{"compound": "B6As", "space_group": "R-3m", "method": "diffusion Monte Carlo on cohesion (with LDA's fixed nodes)", "diffusion Monte Carlo cohesive energy [eV atom⁻¹]": 5.82}
{"compound": "rock-salt ZnO", "space_group": "Fm-3m", "method": "diffusion Monte Carlo on cohesion (with LDA's fixed nodes)", "diffusion Monte Carlo cohesive energy [eV atom⁻¹]": 3.69, "experimental value": "ZnO (P63mc): cohesive energy = 3.78 eV per atom"}
{"compound": "chalcopyrite MgSiN2", "space_group": "I-42d", "method": "diffusion Monte Carlo on cohesion (with LDA's fixed nodes)", "diffusion Monte Carlo cohesive energy [eV atom⁻¹]": 5.32}